| compound | symmetry | system | functional | remark | result |
|---|---|---|---|---|---|
| tetragonal Y$_2$RuPd | P4/mmm, tetragonal | 99Ru Mössbauer spectrum | DFT (r2SCAN) | - | δ$_{IS}$ (Ru, rel. to Ru metal) -0.13 mm/s; nuclear quadrupole coupling constant of ruthenium 0.32 mm/s; V$_{zz}$(Ru) 4.17 ×10²¹ V/m²; EFG asymmetry (Ru) 0.00 |
| cubic Sr$_3$GaO | Pm$\bar{3}$m, cubic | - | r²SCAN+rVV10 | - | elastic constant C$_{11}$ 78.6 GPa; elastic constant C$_{12}$ 28.4 GPa; elastic constant C$_{44}$ 34.9 GPa |
| hexagonal Sc$_3$N$_2$S | P6$_3$/mmc, hexagonal | - | DFT (r2SCAN) | - | unscreened free-carrier plasma energy ħω_p 3.49 eV; minimum Drude plasma frequency over polarization directions 0.67 eV; energy of the lowest-lying plasmon 14.38 eV; interband absorption onset energy 0.81 eV; plasmonic quality factor −ε$_1$/ε$_2$ at 633 nm 0.35; solar absorptance at zero transmittance 60 % |
| cubic Ca(110)/orthorhombic AlGaN$_2$(100) [wurtzite (11-20)] | - | - | r²SCAN+rVV10 | this method failed a lab check: work of separation | work of separation (WoS) 2.00 J/m^2 |
| Ga4VO8 | C2/m | - | hybrid DFT (HSE06) | - | calculated energy band gap 3.17 eV |
| cubic YPt$_4$Ge$_{12}$ | Im$\bar{3}$, cubic | - | DFT (r2SCAN) | - | yttrium 4d occupation number per atom 1.9; occupied Y 4d band center relative to the Fermi level -2.66 eV; platinum 5d occupation number per atom 8.9; occupied Pt 5d band center relative to the Fermi level -3.96 eV; germanium 4s occupation number per atom 1.5; occupied Ge 4s band center relative to the Fermi level -8.29 eV |
| Fm-3m Ac(111) on P-3m1 Co2AlSi2(0001) | - | - | r²SCAN+rVV10 | - | work of separation (WoS) 3.46 J/m^2; minimum distance across the interface d$_{min}$ 3.04 Å; Φ(Ac) − Φ(Co$_2$AlSi$_2$) -1.98 eV |
| tetragonal CuAl$_5$Te$_8$ | P$\bar{4}$2m, tetragonal | - | r²SCAN+rVV10 shifted to the HSE06 gap | - | static index of refraction (electronic only) 2.76; optical dielectric constant 7.62; refractive index at 589 nm 3.10; double refraction at long wavelengths 0.078; Δn at 589 nm 0.138; absorption threshold for vertical transitions at α = 1 μm⁻¹ 2.09 eV |